Computed values

Crystal & Symmetry & Functional & Curie Weiss temperature without 4f moments [K] \\
\hline
Tm6ReO12 & R-3 & r²SCAN & -0.32 \\